Computed values

Compound; Space group; Method; Volume-specific absorption cross-section σ_abs/V of a small sphere in H₂O (400–700 nm) [μm²/μm³]; Volume-specific absorption cross-section σ_abs/V of a small sphere in H₂O (700–1350 nm) [μm²/μm³]
Al3HfPt2; Pmc2_1, no. 26; r2SCAN meta-GGA; 16; 4.3
Ag2La2Sr; P4/mbm, no. 127; r2SCAN meta-GGA; 32; 6.4
MgPd2Zn2; P4/mbm, no. 127; r2SCAN meta-GGA; 21; 6.4
Hf4PN3; P63/mmc; r2SCAN meta-GGA; 25; 3.0
AsAuSr; P6_3/mmc, no. 194; r2SCAN meta-GGA; 11; 3.1
AgAlLaMg; F-43m, no. 216; r2SCAN meta-GGA; 14; 5.3
Ca2FeO4; I4/mmm; r2SCAN+U; 7.4; 18
GeNi2Y; P6_3/mmc, no. 194; r2SCAN meta-GGA; 24; 9.2
CuMg3Si2; Pnma, no. 62; r2SCAN meta-GGA; 16; 5.1
NiSTe; P3m1, no. 156; r2SCAN+rVV10; 18; 4.1
MgRuSn; I4mm, no. 107; r2SCAN meta-GGA; 9.0; 1.8
Ge2MgSrZn2; P-3m1, no. 164; r2SCAN meta-GGA; 8.7; 2.5
O6SbScYb2; P2_1/c, no. 14; r2SCAN meta-GGA; 6.1; 5.6
BaAlBi2; Cmcm; r2SCAN+rVV10; 13; 6.3
CuNi3Si4Y2; P-4m2, no. 115; r2SCAN meta-GGA; 20; 7.6
Zr2Ni3Si5; Ibam; r2SCAN meta-GGA; 12; 4.8
Li2SnZn; Fm-3m, no. 225; r2SCAN meta-GGA; 8.4; 5.1
CrNiRh6; P4/mmm, no. 123; r2SCAN meta-GGA; 8.1; 2.0
IrLa2Pd3Sn4; P-4m2, no. 115; r2SCAN meta-GGA; 23; 6.9
CaMg3Zn4; Pmma, no. 51; r2SCAN meta-GGA; 12; 2.2
Al6HfNb; P4/mmm, no. 123; r2SCAN meta-GGA; 7.6; 3.6
B2CErNi2; I4/mmm, no. 139; r2SCAN meta-GGA; 17; 6.5
CuLa2PtZn4; Amm2, no. 38; r2SCAN meta-GGA; 16; 5.6
hexagonal MnNiGa; P63/mmc; r2SCAN meta-GGA; 19; 7.7